Within HSE, CdTlSb [Pnma, no. 62] is found to have a calculated VBM–CBM gap of 0.00 eV.
rock-salt RbCl (at a pressure of 2 GPa) was studied in GW (G₀W₀@LDA), where its calculated VBM–CBM gap equals 8.10 eV. In the lab, RbCl (rocksalt, Fm-3m) at ambient pressure shows a band gap of 8.2 eV (80 K, direct, Γ15(3/2)-Γ1 interband threshold, optical absorption).
Sc2InAlO6 [R3] was studied in GGA-PBEsol, where its calculated VBM–CBM gap equals 3.77 eV.
CuBeInS3 [Cc] was studied in HSE, where its calculated VBM–CBM gap equals 2.21 eV.
Within HSE, Ca2VN3 [C2/c] is found to have a calculated VBM–CBM gap of 2.75 eV.
Within GLLB-SC, HgZnS$_{2}$ [P3m1, no. 156] (ordered P3m1 structure with 25% unlike-atom pairs) is found to have a calculated VBM–CBM gap of 1.09 eV.
Within GGA-PBE, MnFeIr$_{4}$ [P4/mmm, no. 123] is found to have a calculated VBM–CBM gap of 0.00 eV.
Within r2SCAN+rVV10, Zr$_{3}$Pd$_{3}$Bi$_{4}$ [I$\bar{4}$3d, no. 220] is found to have a calculated VBM–CBM gap of 0.66 eV.